Sc5HfN6 (space group C2/m) by r²SCAN → G 177 GPa, modulus of elasticity in tension 421 GPa
Li2GdScF8 (space group I-4) by r²SCAN → 300 K effective density of valence-band states NV 1.3e+21 per cm³, energy offset ΔE to the next same-spin valence band 0.04 eV, energy separation between the spin-up and spin-down valence-band maxima 0.39 eV
VTa3CN3 (space group P3m1), on the lattice of VW3CN3 by PBEsol+DMFT → max. long-lived d moment (PM state) 0.167 Bohr magnetons, maximum short-time (τ = 0) d-shell moment 1.704 Bohr magnetons, quasiparticle mass enhancement 1.112
famatinite-type Cu3SbSe4 by r²SCAN → N(EF) 0.24 per eV per atom